Computed values

According to PET-OMat-S (machine-learned potential), PtPdNiSi<sub>6</sub> (Imm2, no. 44) has a conventional cell volume (Z = 2) of 276.4 Å³.

At the HSE level, Ba<sub>3</sub>SrCu<sub>4</sub>O<sub>6</sub> (P1, no. 1) shows a cell volume V (14 atoms) of 289.0 Å³.